| crystal | space group | functional | remark | net magnetic moment [μB/atom] |
|---|---|---|---|---|
| Ti3Nb2Mo | P3m1 | r²SCAN | the magnetic order is undecided | 0.06 |